Formula & Space group & Theory & Largest sphere-integrated spin magnetic moment [μB] & experiment \\
\hline
GaCo2AgF8 & C2/m & r2SCAN+U & 2.64 & - \\
UPd2Si2 & I4/mmm & r2SCAN & 2.38 & ordered moment = 2 μB (ThCr2Si2 type, for U) \\
MnCaB4 & Cmmm & r2SCAN & 2.07 & - \\
Mn5NaBr12 & C2/m & r2SCAN+U+rVV10 & 4.56 & - \\